DFT results

Compound & Space group & Functional & Remark & Result \\
\hline
F$_{48}$In$_7$RhSc$_8$ & R$\bar{3}$ & r²SCAN & - & total spin moment 0.00 μB/formula unit \\
Al$_2$BaCa$_2$Si$_2$ & Immm & r²SCAN & - & magnetic moment 0.00 μB/formula unit \\
C$_2$OZr$_8$ & C2/m & r²SCAN & - & total magnetic moment per formula unit 0.00 μB \\
Co$_3$Mn$_4$Pd & P4/mmm & HSE & another spin order may be lower & total magnetic moment 19.72 μB/formula unit \\
Se$_6$TiZr$_2$ & Immm & WC & another spin order may be lower & total spin moment 0.59 μB per formula unit \\
Cd(OH)Cl·2H$_2$O & P1 & r²SCAN+rVV10 & - & magnetic moment 0.00 μB/formula unit \\
CN$_2$Na$_2$ & C2/m & r²SCAN & - & total spin moment 0.00 μB/formula unit \\
FeO$_7$Si$_2$Y & C2 & PBE+U & - & net magnetic moment 0.00 μB per formula unit \\
LaRhSn & C2/m & r²SCAN & - & magnetic moment 0.00 μB/formula unit \\
L12 FePd$_3$ & - & RPBE & - & net moment 4.34 μB/formula unit \\
Cr3Ta9S16 & P-3m1 & r²SCAN & the magnetic order is undecided & magnetic moment per formula unit 2.31 μB \\
Fe$_{10}$Ge$_3$Si$_3$ & P$\bar{6}$2m & r²SCAN & - & magnetic moment 20.87 μB/formula unit \\